First-principles data

We ran r²SCAN+rVV10 on monoclinic MoH2F8 [P2_1, No. 4] and found that its cell volume (Z = 2) is 251.7 Å³ and its volume per atom is 11.44 Å³.